{"compound": "NiIrPt4Al8", "space_group": "P2/m", "method": "hybrid DFT (HSE06)", "calculated bandgap [eV]": 0.00}
{"compound": "ZrPdIn", "space_group": "Cmcm", "method": "r2SCAN+D3(BJ)-ATM", "cell volume per atom [A^3/atom]": 19.2}
{"compound": "Zn2AuAlSe4", "space_group": "I-42m", "system": "carriers: electrons", "method": "PBEsol, with the gap widened to HSE06's", "electronic part of the relative permittivity after widening the bandgap to that of HSE06": 7.0, "ε_static (E_g widened to the HSE06 value)": 10.8}
{"compound": "Dy11Ni4In9", "space_group": "Cmmm", "method": "DFT (r2SCAN)", "5d-projected local density of states at the Fermi level per eV per dysprosium atom": 0.65, "3d-projected local density of states at the Fermi level per eV per nickel atom": 0.25, "5s-projected local density of states at the Fermi level per eV per indium atom": 0.033, "5p-projected local density of states at the Fermi level per eV per indium atom": 0.27}
{"compound": "BiCu3S4", "space_group": "Pmn21", "method": "DFT (r2SCAN)", "Drude plasma frequency [eV]": 2.14, "RMS Fermi velocity [×10⁵ m/s]": 2.13, "ρ_0λ product [×10⁻¹⁶ Ω m²]": 25.5, "minimum plasma frequency [eV]": 1.90, "maximum plasma frequency [eV]": 2.55, "product of bulk resistivity and mean free path (ρ_0λ) along the optimal axis [×10⁻¹⁶ Ω m²]": 18.7}
{"compound": "Ge4Te7Se", "space_group": "P3m1", "method": "MACE-MPA-0 (machine-learned potential)", "remark": "doubtful: the cell and its end members may not have kept one structure", "excess enthalpy over a mechanical mixture of P-3m1 GeTe2 and P-3m1 GeSe2 [meV/atom]": 1.184}
{"compound": "RaAc2PtO5", "space_group": "P4/mbm", "method": "DFT (r2SCAN)", "one-dimensional rms displacement of Ra atoms at 0 K [Å]": 0.036, "one-dimensional rms displacement of Pt atoms at 0 K [Å]": 0.028, "one-dimensional rms displacement of Ac atoms at 0 K [Å]": 0.029, "one-dimensional rms displacement of O atoms at 0 K [Å]": 0.062}
{"compound": "Mg4Pd15Te", "space_group": "P4/mmm", "method": "DFT (r2SCAN)", "lightness (L*)": 82, "redness (a*)": 0.00, "CIELAB b*": 0.00, "C* (CIELAB color)": 0.00}